Simulation summary

Task: estimate the SCAN result for cubic ordered PbSe0.25S0.75 (Pm-3m, cubic) (remark: doubtful: it includes the strain energy of another functional's geometry).
Answer: energy of mixing from PbSe and PbS in the Fm-3m structure 9.842 meV/atom